We ran SevenNet-0 (machine-learned potential) on strontium metaniobate (SrNb2O6) (C2/m, No. 12) (remark: without LO-TO splitting) and found that its highest-frequency Γ mode without LO–TO splitting is 818 cm-1.
We ran r2SCAN meta-GGA on Y3AlN (Pm-3m, No. 221) and found that its phonon energy at 50% accumulation of the 77 K electrical resistivity is 17 meV.
We ran r2SCAN+rVV10 on Cs2IBr (R-3m) and found that its mean atoms-in-molecules (AIM) charge on Cs is 0.82 e, its mean atoms-in-molecules (AIM) charge on I is -0.81 e and its mean atoms-in-molecules (AIM) charge on Br is -0.84 e.
When Sm4O4Se3 (Amm2) (at 300 K) is calculated with r2SCAN meta-GGA, the third-order anharmonic force in classically sampled thermal configurations as a percent of the harmonic force is 16, the percent 4-phonon contribution to τ⁻¹ of heat-carrying phonons is 5 and the Wigner coherence term as a percentage of total κ_L is 4.
We ran r2SCAN+rVV10 on C22H18Cr2HgO10 (P-1, No. 2) and found that its electron band mass is 8.10 m0.
We ran AM05 on germanium-site silicon (Si_Ge) (site 2 of 3) in ordered Sn0.4Ge0.6 (C2/m, No. 12) (1 out of 18) and found that its DOS near E_F (about ±0.4 eV) is 0.125 states/eV per atom.
We ran r2SCAN meta-GGA on Sc3Zr2Zn3 (Immm, No. 71) and found that its bulk resistivity times mean free path along the axis where the product is largest is 24.9 ×10⁻¹⁶ Ω m².
When TiCoZn (Cmcm) is calculated with r2SCAN meta-GGA, the principal EFG component V_zz at the Ti site is 2.49 ×10²¹ V/m², the asymmetry parameter of the electric field gradient at Ti is 0.37, the size of the Ti NMR quadrupolar coupling C_Q is 14.9 MHz, the highest ν_NQR(Ti) is 3.14 MHz, the principal EFG component V_zz at the Co site is -0.63 ×10²¹ V/m² and the asymmetry parameter of the electric field gradient at Co is 0.05.